| compound | symmetry | theory | remark | result | lab value |
|---|---|---|---|---|---|
| Y3Mn4Ge4 | Immm | DFT-r2SCAN | - | energy above hull 0.0 meV/atom; cohesive energy 4.37 eV/atom; states at Fermi level 0.55 per eV per atom; unenhanced Sommerfeld coefficient 14.4 mJ/(mol K²); density 6.19 g/cm³ | - |
| AuPrSn | P63/mmc | DFT-r2SCAN | 4f levels left out | energy above hull 53 meV/atom; states at Fermi level 0.35 per eV per atom; unenhanced Sommerfeld coefficient 2.46 mJ/(mol K²); density 9.71 g/cm³; formation energy with spin-orbit coupling -0.878 eV/atom | - |
| Ag5In2Sn2 | P-1 | DFT-r2SCAN | - | energy above hull 104 meV/atom; cohesive energy 2.79 eV/atom; states at Fermi level 0.29 per eV per atom; unenhanced Sommerfeld coefficient 6.03 mJ/(mol K²); density 8.90 g/cm³; formation energy with spin-orbit coupling 0.062 eV/atom | - |
| Ca2OSnSr | P4/mmm | DFT-r2SCAN | - | energy above hull 29 meV/atom; cohesive energy 4.16 eV/atom; states at Fermi level 0.005 per eV per atom; unenhanced Sommerfeld coefficient 0.060 mJ/(mol K²); density 4.18 g/cm³; formation energy with spin-orbit coupling -1.745 eV/atom | - |
| B3NbZr | Cmcm | DFT-r2SCAN | - | energy above hull 25 meV/atom; cohesive energy 7.09 eV/atom; states at Fermi level 0.15 per eV per atom; unenhanced Sommerfeld coefficient 1.80 mJ/(mol K²); density 6.70 g/cm³ | - |
| Fe3Ni2 | Pmna | DFT-r2SCAN | - | energy above hull 77 meV/atom; cohesive energy 4.67 eV/atom; states at Fermi level 0.62 per eV per atom; unenhanced Sommerfeld coefficient 7.35 mJ/(mol K²); density 8.30 g/cm³ | - |
| Ti3Ta3N | Fd-3m | DFT-r2SCAN | - | energy above hull 321 meV/atom; cohesive energy 6.41 eV/atom; states at Fermi level 0.95 per eV per atom; unenhanced Sommerfeld coefficient 15.75 mJ/(mol K²); density 10.62 g/cm³; formation energy with spin-orbit coupling -0.309 eV/atom | - |
| CNi6W6 | Fd-3m | DFT-r2SCAN | - | energy above hull 3 meV/atom; cohesive energy 6.48 eV/atom; states at Fermi level 0.83 per eV per atom; unenhanced Sommerfeld coefficient 25.5 mJ/(mol K²); density 15.31 g/cm³; formation energy with spin-orbit coupling -0.055 eV/atom | - |
| Cu2LaSi | R-3m | DFT-r2SCAN | - | energy above hull 82 meV/atom; cohesive energy 4.52 eV/atom; states at Fermi level 0.63 per eV per atom; unenhanced Sommerfeld coefficient 5.92 mJ/(mol K²); density 6.59 g/cm³ | - |
| HfCoAs | Pnma | DFT-r2SCAN | - | energy above hull 46 meV/atom; cohesive energy 5.42 eV/atom; states at Fermi level 0.10 per eV per atom; unenhanced Sommerfeld coefficient 0.75 mJ/(mol K²); density 11.81 g/cm³; formation energy with spin-orbit coupling -0.771 eV/atom | - |
| AlRh2Zn | P4/mmm | DFT-r2SCAN | - | energy above hull 0.0 meV/atom; cohesive energy 4.85 eV/atom; states at Fermi level 0.26 per eV per atom; unenhanced Sommerfeld coefficient 2.44 mJ/(mol K²); density 9.37 g/cm³ | - |
| Ge2Pt3 | Pnma | DFT-r2SCAN | - | energy above hull 5 meV/atom; cohesive energy 5.40 eV/atom; states at Fermi level 0.30 per eV per atom; unenhanced Sommerfeld coefficient 3.55 mJ/(mol K²); density 15.06 g/cm³; formation energy with spin-orbit coupling -0.401 eV/atom | - |
| BRh2 | Pnnm | DFT-r2SCAN | - | energy above hull 19 meV/atom; cohesive energy 5.99 eV/atom; states at Fermi level 0.74 per eV per atom; unenhanced Sommerfeld coefficient 5.25 mJ/(mol K²); density 10.05 g/cm³ | - |
| Ag2CaSe4Te | Imma | DFT-r2SCAN | - | energy above hull 78 meV/atom; cohesive energy 3.09 eV/atom; states at Fermi level 0.16 per eV per atom; unenhanced Sommerfeld coefficient 3.04 mJ/(mol K²); density 6.07 g/cm³; formation energy with spin-orbit coupling -0.560 eV/atom | - |
| FeSi3Ta4 | I4/mcm | DFT-r2SCAN | - | energy above hull 55 meV/atom; cohesive energy 6.86 eV/atom; states at Fermi level 0.35 per eV per atom; unenhanced Sommerfeld coefficient 6.64 mJ/(mol K²); density 12.01 g/cm³; formation energy with spin-orbit coupling -0.558 eV/atom | - |
| Sc3Pt2Sn3 | P-62m | DFT-r2SCAN | - | energy above hull 49 meV/atom; cohesive energy 5.11 eV/atom; states at Fermi level 0.44 per eV per atom; unenhanced Sommerfeld coefficient 8.24 mJ/(mol K²); density 8.97 g/cm³; formation energy with spin-orbit coupling -0.943 eV/atom | - |
| Tl3VBr7 | C2 | r2SCAN+U+rVV10 | - | energy above hull 63 meV/atom; states at Fermi level 0.11 per eV per atom; unenhanced Sommerfeld coefficient 3.0 mJ/(mol K²); density 5.97 g/cm³; formation energy with spin-orbit coupling -0.827 eV/atom | - |
| LaYFe2Si4 | Pm | DFT-r2SCAN | - | energy above hull 37 meV/atom; cohesive energy 5.10 eV/atom; states at Fermi level 0.39 per eV per atom; unenhanced Sommerfeld coefficient 7.36 mJ/(mol K²); density 5.39 g/cm³ | - |
| Au3Sc2Zn5 | Cmc21 | DFT-r2SCAN | - | energy above hull 41 meV/atom; cohesive energy 3.03 eV/atom; states at Fermi level 0.38 per eV per atom; unenhanced Sommerfeld coefficient 9.0 mJ/(mol K²); density 9.71 g/cm³; formation energy with spin-orbit coupling -0.480 eV/atom | - |
| Cu2SnSeS2 | Cmc21 | DFT-r2SCAN | - | energy above hull 31 meV/atom; cohesive energy 3.63 eV/atom; states at Fermi level 0.004 per eV per atom; unenhanced Sommerfeld coefficient 0.066 mJ/(mol K²); density 5.12 g/cm³; formation energy with spin-orbit coupling -0.384 eV/atom | - |
| In2PdSr3 | Pnma | DFT-r2SCAN | - | energy above hull 50 meV/atom; cohesive energy 2.93 eV/atom; states at Fermi level 0.76 per eV per atom; unenhanced Sommerfeld coefficient 10.74 mJ/(mol K²); density 4.88 g/cm³ | - |
| Ga4Sc2Y | Immm | DFT-r2SCAN | - | energy above hull 12 meV/atom; cohesive energy 4.07 eV/atom; states at Fermi level 0.61 per eV per atom; unenhanced Sommerfeld coefficient 10.01 mJ/(mol K²); density 5.32 g/cm³ | - |
| Ir2La6SeTe3 | C2/m | r2SCAN+rVV10 | - | energy above hull 0.0 meV/atom; cohesive energy 5.81 eV/atom; states at Fermi level 0.48 per eV per atom; unenhanced Sommerfeld coefficient 13.4 mJ/(mol K²); density 7.57 g/cm³; formation energy with spin-orbit coupling -1.567 eV/atom | - |
| Cu2Pd5Si | Pbam | DFT-r2SCAN | - | energy above hull 6 meV/atom; cohesive energy 4.48 eV/atom; states at Fermi level 0.40 per eV per atom; unenhanced Sommerfeld coefficient 7.52 mJ/(mol K²); density 10.42 g/cm³ | - |
| B4Nb5Ru10Zn | P4/m | DFT-r2SCAN | - | energy above hull 0.0 meV/atom; cohesive energy 6.57 eV/atom; states at Fermi level 0.34 per eV per atom; unenhanced Sommerfeld coefficient 16.0 mJ/(mol K²); density 10.1 g/cm³ | - |
| Nb4Ru5Ir4 | I4/m | DFT-r2SCAN | - | energy above hull 89 meV/atom; cohesive energy 6.96 eV/atom; states at Fermi level 0.61 per eV per atom; unenhanced Sommerfeld coefficient 18.7 mJ/(mol K²); density 14.01 g/cm³; formation energy with spin-orbit coupling -0.368 eV/atom | - |
| CaNiSb | I41md | DFT-r2SCAN | - | energy above hull 46 meV/atom; cohesive energy 3.80 eV/atom; states at Fermi level 0.47 per eV per atom; unenhanced Sommerfeld coefficient 3.30 mJ/(mol K²); density 5.39 g/cm³; formation energy with spin-orbit coupling -0.701 eV/atom | - |
| CuHfSnZn | Pmmm | DFT-r2SCAN | - | energy above hull 54 meV/atom; cohesive energy 3.95 eV/atom; states at Fermi level 0.30 per eV per atom; unenhanced Sommerfeld coefficient 2.80 mJ/(mol K²); density 10.3 g/cm³; formation energy with spin-orbit coupling -0.202 eV/atom | - |
| Hf2MgPd2 | P4/mbm | DFT-r2SCAN | - | energy above hull 36 meV/atom; cohesive energy 5.09 eV/atom; states at Fermi level 0.60 per eV per atom; unenhanced Sommerfeld coefficient 7.05 mJ/(mol K²); density 10.42 g/cm³; formation energy with spin-orbit coupling -0.565 eV/atom | - |
| GaTi4Zn5 | C2/m | DFT-r2SCAN | - | energy above hull 74 meV/atom; cohesive energy 3.17 eV/atom; states at Fermi level 0.41 per eV per atom; unenhanced Sommerfeld coefficient 9.8 mJ/(mol K²); density 6.43 g/cm³ | - |
| HfZrSi2 | P21/m | DFT-r2SCAN | - | energy above hull 2 meV/atom; cohesive energy 6.26 eV/atom; states at Fermi level 0.21 per eV per atom; unenhanced Sommerfeld coefficient 1.96 mJ/(mol K²); density 7.82 g/cm³; formation energy with spin-orbit coupling -0.918 eV/atom | - |
| RhSbTe | P21/c | DFT-r2SCAN | - | energy above hull 0.0 meV/atom; cohesive energy 3.98 eV/atom; states at Fermi level 0.11 per eV per atom; unenhanced Sommerfeld coefficient 0.75 mJ/(mol K²); density 8.42 g/cm³; formation energy with spin-orbit coupling -0.550 eV/atom | RhSbTe (pyrite type): density = 8.96 g/cm³ (298 K, X-ray density) |